Computed values

(NO2)IrF6 in P2/m was studied in r²SCAN+rVV10, where its unit-cell volume (10 atoms) equals 124.1 Å³. Within HSE06+D3, C2H6Zn in P21/c (remark: doubtful: two programs disagree under rVV10) is found to have a cell volume (36 atoms) of 359.9 Å³. CdSbSnI in Pmmn was studied in DFT (LDA), where its unit cell volume equals 232.9 Å³, its number of atoms in the cell equals 8 and its volume per atom equals 29.12 Å³. GeBiSb3Te7 in P3m1 was studied in rev-vdW-DF2, where its volume of the conventional unit cell equals 383.9 Å³ and its number of atoms in the cell equals 12. Within DFT-r2SCAN, V2Hf2C3 in C2/m is found to have a unit-cell volume (Z = 2) of 169.0 Å³ and a volume per atom of 12.07 Å³. Within PET-OMAD-S (machine-learned potential), Ga4Ca2Sr in Immm is found to have a unit cell volume of 353.4 Å³ and a number of formula units Z of 2. In3AlP3As in Amm2 was studied in DFT-r2SCAN, where its volume of the unit cell equals 399.0 Å³ and its number of formula units Z equals 2. Within PET-OMat-S (machine-learned potential), InSc6N7 in R-3 is found to have a unit cell volume (hexagonal axes, Z = 3) of 492.8 Å³. SnHfS3Se in Cm was studied in HSE06+D3(BJ), where its unit cell volume equals 266.9 Å³, its number of atoms in the cell equals 12 and its volume per atom equals 22.24 Å³. rock-salt ScN in Fm-3m was studied in DFT-r2SCAN, where its unit cell volume (8 atoms) equals 91.73 Å³. Within DFT (LDA), BiAg2PO6 in R3 is found to have a volume of the conventional unit cell (hexagonal axes) of 363.8 Å³, a number of atoms in the cell of 30 and a volume per atom of 12.13 Å³. Within DFT-PBEsol, PtRu7 in Im-3m is found to have a cell volume V of 223.9 Å³ and a number of atoms in the cell of 16.